DFT results

In2GaBAs4 in I-42m by DFT-PBEsol -> unit cell volume 360.2 Å³, number of atoms in the cell 16
low cristobalite (O2Si) by LAK -> unit cell volume (12 atoms) 167.7 Å³
C5Nb2Si2Ti in P3m1 by HSEsol -> unit cell volume (10 atoms) 121.0 Å³
ClCrFO2V in I4/m by r2SCAN+U -> unit cell volume 679.7 Å³, number of atoms in the cell 48
K2SnGeCl6 in Pm by LAK -> unit cell volume 298.0 Å³, number of formula units Z 1, volume per atom 29.80 Å³
AuBa2ClO2 in R-3m by DFT-r2SCAN -> unit cell volume (hexagonal axes, 18 atoms) 468.1 Å³
HgK2Sn in P6_3/mmc by r2SCANh -> unit cell volume (8 atoms) 284.2 Å³
As4HfNbTi4Zr2 in Amm2 by DFT-PBEsol -> unit cell volume (24 atoms) 401.9 Å³
AuRuSi2Sr2 in P-4m2 by PET-MAD-S 1.6 (machine-learned potential) (remark: doubtful: it relaxed to a cell whose proportions differ from the given one's by over 8%) -> unit cell volume (Z = 1) 138.8 Å³, volume per atom 23.12 Å³
BaLi2Se2 in I4/mmm by DFT-r2SCAN -> unit cell volume (10 atoms) 231.1 Å³
Cl2CoH2O2Yb in Pm by r2SCAN+U+rVV10 -> unit cell volume 231.4 Å³, number of atoms in the cell 16
BaHP in R3m by r2SCAN-L -> unit cell volume (hexagonal axes, Z = 3) 219.9 Å³
IrNiRe in Ama2 by DFT-r2SCAN -> unit cell volume (12 atoms) 157.0 Å³
C4H9As7 in P2_1/m by rVV10 -> unit cell volume (Z = 2) 627.4 Å³
Zr2MoAu in Fm-3m by DFT-PBEsol -> unit cell volume 296.5 Å³, number of formula units Z 4
As2HfLa2O2Ru in P-4m2 by MACE-MPA-0 (machine-learned potential) -> unit cell volume 152.1 Å³, number of formula units Z 1
CNa in I4_1/acd by DFT-PBE -> unit cell volume 575.8 Å³, number of atoms in the cell 32
WZ AlAs by PET-OMat-S (machine-learned potential) -> unit cell volume 94.22 Å³, number of atoms in the cell 4
ClGaMgS3Zn in P2_1/m by DFT-HSE06 -> unit cell volume (14 atoms) 313.2 Å³, volume per atom 22.37 Å³
Ba5O4 in Immm by r2SCAN+rVV10 -> unit cell volume 432.5 Å³, number of atoms in the cell 18, volume per atom 24.03 Å³
Au2GaY4Zn in R-3m by DFT-r2SCAN -> unit cell volume (hexagonal axes) 553.9 Å³, number of atoms in the cell 24
Ga2SSe in P3m1 by r2SCAN+D3(BJ) -> unit cell volume (8 atoms) 183.9 Å³, volume per atom 22.99 Å³
NaAlGe in P4/nmm by DFT (LDA) -> unit cell volume (Z = 2) 121.2 Å³, volume per atom 20.20 Å³
AgCuNiTa in I-4m2 by optB88-vdW -> unit cell volume 116.0 Å³, number of formula units Z 2
chalcopyrite AgAlS2 in I-42d by r2SCAN+rVV10 -> unit cell volume 335.4 Å³, number of formula units Z 4
CdTe4Zn3 in R3m by PET-MAD-S 1.6 (machine-learned potential) -> unit cell volume (hexagonal axes, 24 atoms) 722.3 Å³
ThSc4Mg3 in P4/mmm by DFT-r2SCAN -> unit cell volume 196.2 Å³, number of formula units Z 1, volume per atom 24.53 Å³
BaCaO6SbY in F-43m by DFT-PBE -> unit cell volume 591.0 Å³, number of formula units Z 4, volume per atom 14.78 Å³
Cu4O3 in I41/amd by DFT-r2SCAN -> unit cell volume (Z = 4) 331.2 Å³, volume per atom 11.83 Å³
Al4SSe3 in Cm by DFT (LDA) -> unit cell volume (16 atoms) 371.5 Å³, volume per atom 23.22 Å³
Sc3P2Se in Immm by DFT-PBEsol -> unit cell volume (12 atoms) 223.0 Å³
Ba7Ca2Mn3O20V2 in R-3m by r2SCAN+U -> unit cell volume (hexagonal axes, 102 atoms) 1521 Å³